Calculated properties

Compound; Symmetry; System; Functional; Result
Sb3Al2N5; I-4m2; lattice fixed to that of In3Al2N5; PET-OMat-S (machine-learned potential); lowest optical phonon at the zone centre (negative if imaginary) -254.2 cm⁻¹
Fr2KMo3F12; R-3m; -; r2SCAN+U; "mean Bader basin volume (Fr) 44.0 Å³; mean Bader basin volume (K) 19.9 Å³; mean Bader basin volume (Mo) 13.0 Å³; mean Bader basin volume (F) 16.5 Å³"